Mn2TiTcO6 (P-1)
functional: r2SCAN+U
formation enthalpy: -2.34 eV/atom